According to PBEsol, tetragonal Y₂CuIn (#123) has a compression modulus of 70 GPa.
According to r2SCAN, monoclinic Nb₁₀C₇ (#12) has a compression modulus of 236 GPa.
According to r2SCAN, half-Heusler TiCoAs has a compression modulus of 177 GPa.
According to PBEsol, rhombohedral AuAg (#166) has a compression modulus of 148 GPa.
At the r2SCAN level, hexagonal ThB₂ (#191) shows a compression modulus of 156 GPa.
According to r2SCAN, Y3Rh2Ge4 (C2/m) has a compression modulus of 107 GPa.
At the r2SCAN+rVV10 level, hexagonal GdMgNi₃B (#191) shows a compression modulus of 122 GPa.
According to r2SCAN+rVV10, Cs2RbK2CuSb2 (R-3m) has a compression modulus of 18 GPa.